Calculated properties

SevenNet-l3i5+D3(BJ) (machine-learned potential) gives Hf2ZrSi3O12 (No. 1) a cell volume (18 atoms) of 299.8 Å³.